- Cs₂RbBi₂Cl₉ in P321, no. 150: r2SCAN+rVV10 unsigned quadrupole coupling constant (QCC) of Rb 1.59 MHz, highest Rb NQR frequency 0.796 MHz, principal component of the electric field gradient at the bismuth site -4.27 ×10²¹ V/m², EFG asymmetry (Bi) 0.00, unsigned quadrupole coupling constant (QCC) of Bi 43.5 MHz, highest Bi NQR frequency 7.26 MHz
- InScGe₂O₇ in C2/m, no. 12, C2 chemical order, 67% hetero-pairs: MACE-MPA-0 (machine-learned potential) heat of formation -2.24 eV atom⁻¹
- alpha-VIr, under uniaxial strain of +2.4% in the [010] direction, other dimensions fixed: r²SCAN lowest optical phonon frequency at Γ (imaginary shown as negative) 115.1 cm⁻¹
- RbLaPdO₃ in C2/m, no. 12: r²SCAN formation energy relative to the convex hull 0.0 meV/atom, cohesive energy of the solid 5.05 eV atom⁻¹, D_calc 6.19 g/cm3